Computed values

formula & symmetry & case & method & remark & result & observed \\
\hline
Cu$_3$VSe$_3$Te & R3m & on the lattice of Cu3VS3Te & LDA+U & - & lowest zone-center optical phonon frequency (negative if imaginary) 61.10 cm-1 & - \\
Ca$_2$SnF$_8$ & C2/m & +1.5% shear strain between [010] and [001] & DFT-r2SCAN & - & lowest zone-center optical phonon frequency (negative if imaginary) 109.2 cm-1; mean clamped-ion dielectric constant 2.166; n$_{avg}$ (long-wavelength limit, mean over directions) 1.472 & - \\
HfZrSnS$_6$ & Cm & +2% biaxial strain in the (001) plane, other dimensions held & rVV10 & - & lowest zone-center optical phonon frequency (negative if imaginary) 47.14 cm-1 & - \\
W$_3$VC$_2$Si$_2$ & P3m1 & - & DFT-PBEsol & - & lowest zone-center optical phonon frequency (negative if imaginary) 73.64 cm-1 & - \\
VCr$_7$ & I4/mmm & - & DFT-r2SCAN & - & lowest zone-center optical phonon frequency (negative if imaginary) 193.7 cm-1 & - \\
GeSi$_7$ & P$\bar{4}$m2 & +4.5% biaxial strain in the (001) plane & DFT-PBEsol & - & lowest zone-center optical phonon frequency (negative if imaginary) 100.4 cm-1; mean κ$_{lat}$ (T = 300 K) 48.79 W m⁻¹ K⁻¹; basal-plane (⊥ c) lattice thermal conductivity at T = 300 K 58.08 W m⁻¹ K⁻¹; lattice thermal conductivity κ$_L$ along c at 300 K 30.20 W m⁻¹ K⁻¹; mean phonon thermal conductivity κ$_{ph}$ at 300 K, excluding phonon-isotope scattering 53.13 W m⁻¹ K⁻¹ & - \\
Sr$_2$MgAl & P4mm & - & DFT-r2SCAN & - & lowest zone-center optical phonon frequency (negative if imaginary) 54.10 cm-1 & - \\
Hf$_2$CdN & Cmcm & - & PET-OMat-S (machine-learned potential) & - & lowest zone-center optical phonon frequency (negative if imaginary) 60.03 cm-1 & - \\
In$_2$AlP$_2$As & I$\bar{4}$m2 & - & DFT-PBEsol & - & lowest zone-center optical phonon frequency (negative if imaginary) 55.35 cm-1 & - \\
rock-salt zinc oxide & Fm$\bar{3}$m & -1% uniaxial strain along [111] & r2SCAN+D4 & - & lowest zone-center optical phonon frequency (negative if imaginary) 248.8 cm-1; mean clamped-ion dielectric constant 4.731; n$_{avg}$ (long-wavelength limit, mean over directions) 2.175; signed birefringence (n$_ε$ − n$_ω$) -0.010 & unstrained ZnO (P63mc): electronic permittivity = 3.7; unstrained ZnO (hexagonal, P63mc): refractive index = 2.02 (anisotropic); unstrained ZnO (zincite, P63mc): size of the birefringence = 0.016 (at 589 nm, natural crystal, 99.63% ZnO) \\
Cd$_3$SnTe$_4$ & I$\bar{4}$2m & - & PET-OMat-S (machine-learned potential) & - & lowest zone-center optical phonon frequency (negative if imaginary) 38.32 cm-1 & - \\
NaMg$_3$CdP$_3$ & Pmm2 & - & PET-OMat-S (machine-learned potential) & - & lowest zone-center optical phonon frequency (negative if imaginary) -64.71 cm-1 & - \\
Hf$_3$TiO$_8$ & C2/m & -2.4% biaxial strain in the (001) plane & DFT-r2SCAN & - & lowest zone-center optical phonon frequency (negative if imaginary) 75.43 cm-1; mean clamped-ion dielectric constant 4.939; n$_{avg}$ (long-wavelength limit, mean over directions) 2.222 & - \\
Sr$_2$CoZnO$_2$Se$_2$ & P3m1 & -1.5% uniaxial strain along [11-20], other dimensions held & CHGNet 0.3.0+D3(BJ) (machine-learned potential) & not the ground state & lowest zone-center optical phonon frequency (negative if imaginary) 52.58 cm-1 & - \\
Sr$_2$La$_2$Ag$_2$SeS$_5$ & Cm & - & DFT-PBEsol & - & lowest zone-center optical phonon frequency (negative if imaginary) 30.93 cm-1 & - \\
Zr$_3$Sc$_3$Ru$_2$Pd$_4$ & I4/mmm & - & MACE-MPA-0 (machine-learned potential) & - & lowest zone-center optical phonon frequency (negative if imaginary) 65.01 cm-1 & - \\